PtRh₂Sc₃ (P4/mmm, #123) by PET-OMAD-S (machine-learned potential) -> volume of the unit cell (Z = 1) 99.07 Å³
AgIO₃ (Pca2₁, #29) by HSE06+D3 -> volume of the unit cell 604.8 Å³, number of atoms in the cell 40, volume per atom 15.12 Å³
Co₂GaMn (P4/mmm, #123) by DFT-r2SCAN -> volume of the unit cell 47.28 Å³, number of formula units Z 1, volume per atom 11.82 Å³
CaF2-type NiSi₂ by DFT-PBE -> volume of the unit cell 161.3 Å³, number of formula units Z 4
InAl2P3 (P3m1) by PET-OMAD-S (machine-learned potential) -> volume of the unit cell 132.1 Å³, number of atoms in the cell 6
zinc-blende AlAs by DFT-PBE -> volume of the unit cell 188.4 Å³, number of formula units Z 4
AlO₄P (I4̄, #82) by DFT-r2SCAN -> volume of the unit cell (Z = 2) 184.4 Å³
Ag₂Mg₃Zn (P4/mmm, #123) by DFT-r2SCAN -> volume of the unit cell 106.8 Å³, number of formula units Z 1
B19 PdTi by TM -> volume of the unit cell 61.26 Å³, number of formula units Z 2, volume per atom 15.31 Å³
HfTi₂ (C2/m, #12) by DFT-r2SCAN -> volume of the unit cell 228.1 Å³, number of formula units Z 4
N₆NbZr₅ (P4/mmm, #123) by DFT-r2SCAN -> volume of the unit cell (Z = 1) 142.1 Å³, volume per atom 11.84 Å³
Cu₃Mg₂PtZn₆ (Imm2, #44) by DFT-PBEsol -> volume of the unit cell 357.7 Å³, number of atoms in the cell 24
Ag₂GeO₆Te (R3, #146) by DFT-r2SCAN -> volume of the unit cell (hexagonal axes, Z = 3) 386.1 Å³
Ga₃Ge₂MnZr₃ (P6̄2m, #189) by DFT-r2SCAN -> volume of the unit cell 154.2 Å³, number of atoms in the cell 9, volume per atom 17.13 Å³
Pt₃SSe₄Te (Cm, #8) by optB88-vdW -> volume of the unit cell (18 atoms) 390.5 Å³
AlB2-type TiB2 (P6/mmm) by SCAN -> volume of the unit cell 25.38 Å³, number of atoms in the cell 3